First-principles data

Q: What does r2SCAN give for O6Sr2TaV in I4/m, No. 87?
A: The Neel temperature is 118 K, the mean field temperature is 155 K, the Curie Weiss temperature is -164 K, the magnon bandwidth is 43 meV, the fastest magnon speed is 26 km/s and the slowest magnon speed is 17 km/s.

Task: estimate the r2SCAN with hybrid band edges result for amorphous Ta0.6Sc0.4O2.1 on GaN (remark: a learned potential made the glass).
Answer: hole barrier 1.006 eV

Q: What does r2SCAN give for Ag2Ba3In in Cmmm, No. 65?
A: The states at the Fermi level per eV per atom of its element (Ba 5d) is 0.67, the states at the Fermi level per eV per atom of its element (Ag 4d) is 0.022, the states at the Fermi level per eV per atom of its element (In 5s) is 0.037 and the states at the Fermi level per eV per atom of its element (In 5p) is 0.81.

Q: What does r2SCAN with HSE06 band edges give for the point defect Se_S in Be2SSe in I-42d, No. 122 (at the allowed chemical potentials that minimize its formation energy)?
A: The formation energy with Fermi level at valence band top (charge 0) is 0.03 eV.

Q: What does r2SCAN+rVV10 give for a titanium nitride (100) [Fm-3m]/magnesium germanium arsenide (001) [I-42d] stack (remark: this method failed a lab check: work of separation)?
A: The work of separation is 1.10 J/m².

Task: estimate the HSE06 result for dysprosium orthoarsenate in I41/amd, No. 141 (remark: 4f levels left out).
Answer: theoretical least direct gap 6.12 eV

Task: estimate the r2SCAN+SOC result for valence-band holes in PrTe2Tl in R-3m, No. 166 (remark: The undoped crystal's own electrons and holes change the coefficient by 10 μV/K or more up to 10¹⁸ per cm³ at 900 K, and the second set's often at heavier doping and lower temperature too. Those values hang on the gap, and on giving electrons and holes the same relaxation time. r2SCAN usually makes a gap too narrow. In the DFT code and without spin-orbit coupling, HSE06 gives these bands a gap of 0.95 eV).
Answer: Seebeck coefficient at 900 K (doping 1e+18 per cm³) 245 μV/K, Seebeck coefficient at 900 K (doping 1e+19 per cm³) 250 μV/K and Seebeck coefficient at 900 K (doping 1e+20 per cm³) 108 μV/K

Task: estimate the r2SCAN result for F11Sc2Zr in Ibam, No. 72.
Answer: effective density of valence states at 300 K 1.1e+20 per cm³, distance to the next valence band of its spin 0.06 eV and distance to the valence top of the other spin 0.04 eV

Task: estimate the r2SCAN result for potassium tetracyanidocuprate(I) in R3c, No. 161.
Answer: strongest Raman line 2143 cm-1, strongest Raman line percent of area 21, strongest Raman line efficiency 130 ×10⁻⁹ per cm per sr, total Raman efficiency 600 ×10⁻⁹ per cm per sr and mean electronic permittivity 2.49

Q: What does r2SCAN+rVV10 give for RaSeF in C2/m?
A: The hole mass (along b) is 0.80 m_e and the hole mass (at 7° from the normal to the bc plane) is 14 m_e.

Q: What does HSE06+SOC give for holes in Sr2ZnF6 in Cmce (remark: The holes are so heavy that they may hop rather than move in bands, which the calculation assumes)?
A: The Seebeck coefficient at 300 K (doping 1e+18 per cm³) is 811 μV/K, the Seebeck coefficient at 300 K (doping 1e+19 per cm³) is 612 μV/K, the Seebeck coefficient at 300 K (doping 1e+20 per cm³) is 414 μV/K and the Seebeck coefficient at 300 K (doping 1e+21 per cm³) is 215 μV/K.

Q: What does r2SCAN+rVV10 shifted to the HSE06 gap give for BrCl5RuTl2 in Fmm2, No. 42?
A: The theoretical onset above band gap is 0.08 eV, the onset of direct absorption at 10 per μm is 2.46 eV, the direct absorption at 589 nm is 4.3 per μm and the efficiency of an ideal solar cell 0.5 μm thick by direct absorption is 20.9 %.

Q: What does r2SCAN give for NaMg2V3O10 in P-1?
A: The gap slope with pressure is 27.3 meV/GPa, the theoretical gap slope with log volume is -2.09 eV, the theoretical least direct gap slope with log volume is -2.00 eV and the hydrostatic bulk modulus is 76.6 GPa.

Task: estimate the MACE-MPA-0 (machine-learned potential) result for Br2Cl2Rb2Zn in I4/mmm, No. 139.
Answer: lowest optical phonon at the zone centre (negative if imaginary) -46.40 cm⁻¹

Task: estimate the r2SCAN+rVV10 with HSE06 band edges result for pentatantalum trisilicide (110) [I4/mcm] on tellurium trioxide (01-12) [R-3c] (remark: this method failed a lab check: a barrier's change between two metals on one substrate).
Answer: electron barrier -0.183 eV and hole barrier 3.33 eV

Task: estimate the r2SCAN result for BeFe2Ti3 in P4/mmm, No. 123.
Answer: colour CIELAB (L*) 80, colour CIELAB (a*) 0.00, colour CIELAB (b*) 1 and colour CIELAB (C*) 1

Q: What does PBE0-1/3 give for Se4SnZn3 in I-42m, No. 121?
A: The theoretical band gap is 2.31 eV.

Task: estimate the r2SCAN result for RuTaZr in Cmcm, No. 63.
Answer: mean Bader basin volume (Zr) 13.5 Å³, mean Bader basin volume (Ta) 17.7 Å³ and mean Bader basin volume (Ru) 21.6 Å³

Task: estimate the r2SCAN result for Se8TlV5 in Cm, No. 8.
Answer: bulk modulus 56 GPa

Q: What does r2SCAN give for GaHO3Sr2 in I4mm, No. 107?
A: The hole mass (harmonic mean over directions) is 1.332 m_e.

Q: What does HISS give for C18H10Cl2 in P-1, No. 2 (pressure: 2 GPa)?
A: The theoretical smallest direct gap is 1.781 eV and the hole mass (harmonic mean over directions) is 2.187 m_e.

Q: What does r2SCAN+rVV10 with HSE06 band edges give for an indium phosphide (110) [F-43m]/calcium peroxide (001) [I4/mmm] junction?
A: The valence offset (film less substrate) is 1.48 eV and the conduction offset (film less substrate) is -2.25 eV.

Task: estimate the r2SCAN result for Pd3Cu2Ag in P4/mmm.
Answer: states at the Fermi level per eV per atom of its element (Pd 4d) 0.50, states at the Fermi level per eV per atom of its element (Cu 3d) 0.25 and states at the Fermi level per eV per atom of its element (Ag 4d) 0.063

Task: estimate the r2SCAN result for Ga7La2Mg in P-4m2, No. 115.
Answer: superconducting gap 0.59 meV, gap spread 20 %, London penetration depth 61 nm, coherence length 110 nm, Sommerfeld coefficient with phonon enhancement 22 mJ/(K² mol of formula units) and states of both spins at Fermi level 0.53 per eV per atom